{"formula": "Ba3SeS2", "sg": "P-3m1", "xc": "r2SCAN+rVV10", "per-axis rms displacement of Ba atoms from equilibrium at 298 K [Å]": 0.101, "per-axis rms displacement of Se atoms from equilibrium at 298 K [Å]": 0.105, "per-axis rms displacement of S atoms from equilibrium at 298 K [Å]": 0.107}
{"formula": "orthorhombic Rb2Te3", "sg": "Pnma", "case": "tellurium-site antimony, 4c site (0.38, 0.25, 0.17)", "xc": "r2SCAN+rVV10 with HSE06 band edges", "unpaired-spin count for q = +1": 0.00, "unpaired-spin count for q = 0": 1, "unpaired-spin count for q = -1": 0.00}
{"formula": "triclinic Ru3Bi5", "sg": "P-1", "xc": "r2SCAN+rVV10", "cell volume per atom [Å³ per atom]": 27.7}
{"formula": "Au6Sn2Ge", "sg": "C2/m", "xc": "r2SCAN meta-GGA", "calculated electronic band gap Eg with SOC included [eV]": 0.00}